Calculated properties

* MgCdZn2Te4 (Fmm2): MACE-MPA-0 (machine-learned potential) unit cell volume 1046 Å³, number of atoms in the cell 32
* Sr3InN (No. 221): r²SCAN unit cell volume (Z = 1) 147.7 Å³
* Al2HfSe5 (No. 11): r²SCAN+rVV10 unit cell volume (16 atoms) 383.5 Å³
* cubic palladium diselenide: PBEsol unit cell volume (Z = 4) 232.8 Å³, volume per atom 19.40 Å³
* HoNbB4 (P6/mmm): r²SCAN unit cell volume 61.80 Å³, number of formula units Z 1, volume per atom 10.30 Å³
* chalcopyrite CaGeN2: rev-vdW-DF2 unit cell volume (Z = 4) 211.0 Å³, volume per atom 13.19 Å³
* La4P3Te (Pm-3m): optB88-vdW unit cell volume 236.6 Å³, number of formula units Z 1, volume per atom 29.57 Å³
* CaAl2HfO6 (No. 123): r²SCAN unit cell volume (10 atoms) 96.42 Å³
* Ba2SrCu (No. 63): r²SCAN+rVV10 unit cell volume (Z = 4) 707.4 Å³
* NbMoSSe3 (No. 156): PBE+D3(BJ) unit cell volume (Z = 1) 118.5 Å³, volume per atom 19.75 Å³
* ScZr3Al8 (R3m): r²SCAN unit cell volume (hexagonal axes, 36 atoms) 635.8 Å³, volume per atom 17.66 Å³
* lutetium tellurate (Lu2TeO6) (No. 163): HSE06 unit cell volume (18 atoms) 235.8 Å³
* Li3Ag2Al5S10 (No. 7): r²SCANh unit cell volume (80 atoms) 1633 Å³
* CaPdPtAu4 (No. 119): r²SCAN-L unit cell volume 266.2 Å³, number of formula units Z 2
* C10H6CuN4NiS4 (No. 131): r²SCAN+rVV10 unit cell volume (Z = 2) 740.0 Å³
* Cu2GaTe2I (No. 119): r²SCAN+rVV10 unit cell volume (12 atoms) 323.5 Å³
* Na2BeGeSe3S (No. 1): PBEsol unit cell volume 182.8 Å³, number of formula units Z 1, volume per atom 22.85 Å³
* C8H10N4O4 (No. 2): r²SCAN+rVV10 unit cell volume (Z = 2) 455.0 Å³, volume per atom 8.750 Å³
* Mn2FeSn3 (No. 65): r²SCAN (remark: doubtful) unit cell volume (Z = 2) 233.8 Å³
* defect chalcopyrite HgIn2Te4 (No. 82): r²SCAN+rVV10 unit cell volume 492.1 Å³, number of atoms in the cell 14
* NaBiSn2O6 (No. 12): r²SCAN unit cell volume (Z = 2) 326.5 Å³
* BaPd4Bi2 (No. 140): r²SCAN unit cell volume (28 atoms) 629.7 Å³, volume per atom 22.49 Å³
* Li2AgSb (No. 216): r²SCAN unit cell volume 287.6 Å³, number of formula units Z 4, volume per atom 17.98 Å³
* Cs2U2HfTiTe10 (No. 10): PBEsol unit cell volume 518.8 Å³, number of formula units Z 1, volume per atom 32.42 Å³
* NaSc(CO3)2 (R-3): r²SCAN unit cell volume (hexagonal axes, Z = 3) 330.9 Å³
* Ru2NiAl3 (No. 123): PET-OMat-S (machine-learned potential) unit cell volume (6 atoms) 78.66 Å³
* fluoranil (C6O2F4) (No. 14): r²SCAN+D4 unit cell volume 284.4 Å³, number of atoms in the cell 24, volume per atom 11.85 Å³
* LaRu2As2 (I4/mmm): r²SCAN unit cell volume (Z = 2) 190.4 Å³
* Eu2PO3N (P-3m1): r²SCAN+rVV10 unit cell volume 199.1 Å³, number of atoms in the cell 14
* Bi2Pd(SeO3)4 (P21/c): r²SCAN unit cell volume 600.4 Å³, number of formula units Z 2
* TiNiB (Cmcm): r²SCAN unit cell volume (Z = 4) 124.7 Å³
* CsPb12 (No. 139): r²SCAN unit cell volume 884.0 Å³, number of atoms in the cell 26, volume per atom 34.00 Å³